Sc4RhCu2In in R-3m
functional: PET-OMat-S (machine-learned potential)
cell volume (hexagonal axes): 445.0 Å³
number of atoms in the cell: 24

In3Ga3N5As in P3m1
functional: DFT (PBEsol)
unit cell volume (12 atoms): 179.3 Å³

Sc6SbSe5 in C2/m
functional: r2SCAN meta-GGA
unit-cell volume (24 atoms): 509.0 Å³
volume per atom: 21.21 Å³

LiSn in Fd-3m
functional: r²SCAN+rVV10
cell volume V: 364.6 Å³
number of atoms in the cell: 16
volume per atom: 22.79 Å³

WNbC in P-3m1
functional: r2SCAN meta-GGA
volume of the unit cell (6 atoms): 79.45 Å³

Sr2BiCuO6 in C2/m
functional: r2SCAN meta-GGA
volume of the conventional unit cell (20 atoms): 283.6 Å³

PBr3 (phosphorus(III) bromide) in P63
functional: r²SCAN+D3(BJ)
unit cell volume (Z = 2): 266.9 Å³

MoRh in Cmmm
functional: PET-MAD-S 1.6 (machine-learned potential)
cell volume V: 117.3 Å³
number of atoms in the cell: 8

Pd3Ni3Ge2Si in P-62m
functional: DFT (PBEsol)
unit-cell volume: 115.8 Å³
number of formula units Z: 1

B3N3H3F3 in R-3c
functional: r²SCAN+rVV10
volume of the unit cell (hexagonal axes): 717.1 Å³
number of formula units Z: 6
volume per atom: 9.960 Å³

Tl2Sc5N4 in P-3m1
functional: r2SCAN meta-GGA
unit cell volume: 160.8 Å³
number of formula units Z: 1

Sm18Si4As17 in R-3m
functional: r2SCAN meta-GGA
unit cell volume (hexagonal axes, Z = 3): 2978 Å³

AuIn2 in Fm-3m
functional: AM05
volume of the conventional unit cell (12 atoms): 280.2 Å³

Ni2Sb3Te in P21
functional: r2SCAN meta-GGA
unit cell volume: 250.0 Å³
number of formula units Z: 2

ZrSnS4 in P-3m1
functional: rVV10
cell volume (Z = 1): 140.0 Å³
volume per atom: 23.34 Å³

K5Na3S4 in P-42m
functional: HSEsol
volume of the unit cell: 320.5 Å³
number of formula units Z: 1

ZnSiAs2 (zinc silicon diarsenide) in P-4m2
functional: r²SCAN+rVV10
unit-cell volume (4 atoms): 84.84 Å³

YAgTe2 in R-3m
functional: HSEsol
cell volume (hexagonal axes): 337.7 Å³
number of atoms in the cell: 12

Hf2Zr in I4/mmm
functional: r2SCAN meta-GGA
unit cell volume (Z = 2): 136.4 Å³

GaSnSbSe5 in C2/m
functional: r²SCAN+rVV10
unit-cell volume: 910.7 Å³
number of atoms in the cell: 32

Al5Ga3As8 in Pmm2
functional: r2SCAN meta-GGA
unit cell volume: 365.3 Å³
number of formula units Z: 1
volume per atom: 22.83 Å³

ordered Si0.5Ge2.5N4 in I-4
functional: DFT (PBEsol)
volume of the conventional unit cell (28 atoms): 307.6 Å³

MnCo2Al3 in P4/mmm
functional: DFT (PBEsol)
cell volume (Z = 1): 69.93 Å³

K2NiZrO4 in F-43m
functional: MACE-MPA-0 (machine-learned potential)
cell volume: 706.3 Å³
number of formula units Z: 4

SnSi3CGe3 in Cm
functional: DFT (PBEsol)
unit cell volume (16 atoms): 314.9 Å³

LiAgIn2Te4 in Pc
functional: r2SCAN meta-GGA
volume of the unit cell (16 atoms): 540.5 Å³

InAl3P3As in Pmm2
functional: GFN1-xTB (tight binding)
unit cell volume (8 atoms): 180.7 Å³

CaNiOTe in P21/m
functional: r2SCAN meta-GGA
cell volume (8 atoms): 147.7 Å³

Mo6RhAg in Pm-3
functional: BEEF-vdW
unit-cell volume (Z = 1): 127.0 Å³
volume per atom: 15.88 Å³

Sc2FeZnB in C2/m
functional: DFT (PBEsol)
cell volume V (10 atoms): 156.4 Å³

InGa2As2Sb in P3m1
functional: DFT (PBEsol)
volume of the unit cell: 159.2 Å³
number of formula units Z: 1

Co3Cu3Sb2 in P4mm
functional: DFT (PBEsol)
cell volume V (Z = 1): 104.7 Å³
volume per atom: 13.09 Å³